Task: estimate the r2SCAN+rVV10 result for RbCeCuBr6 (P-1).
Answer: spin polarization at EF 100 %